N_Si substitutional defect at the C54 TiSi2(311)/Si(111) interface (1.3×10¹⁴ atoms/cm²) was studied in DFT-HSE06 (remark: another sort of site lies lower; the contact is strongly strained; an idealized interface; the same calculation in r2SCAN failed its lab check), where its ΔE_seg from C54-TiSi2 equals -2.27 eV.

P_Si substitutional defect at the C54 TiSi2(311)/Si(111) interface (0.43×10¹⁴ atoms/cm²) was studied in DFT-r2SCAN (remark: the contact is strongly strained; the reference site may not be converged; an idealized interface; this method failed its lab check), where its segregation energy relative to bulk silicon equals -0.88 eV and its ΔE_seg from C54-TiSi2 equals -0.24 eV.

Within DFT-r2SCAN, a substitutional Zn impurity (Ge or Si site) at the Si0.5Ge0.5-on-Si(111) interface (1.95×10¹⁴ atoms/cm²) (remark: the alloy is an ordered stand-in) is found to have a segregation energy relative to bulk silicon of -0.45 eV, an impurity segregation energy (interface minus bulk Si0.5Ge0.5) of 0.05 eV and a solute partitioning energy from silicon into Si0.5Ge0.5 of -0.50 eV.

B segregated at the SiO2/Si(111) interface on the Si site, abrupt interface model (1.95×10¹⁴ atoms/cm²) was studied in DFT-HSE06 (remark: an idealized interface; this method failed its lab check), where its segregation energy relative to bulk silicon equals -0.42 eV.

an interfacial S_Ge or S_Si defect in the Ge/Si(110) heterostructure (1.59×10¹⁴ atoms/cm²) was studied in DFT-r2SCAN, where its segregation energy relative to bulk silicon equals -0.19 eV, its segregation energy relative to bulk germanium equals -0.01 eV and its partitioning energy (bulk Ge minus bulk Si) equals -0.18 eV.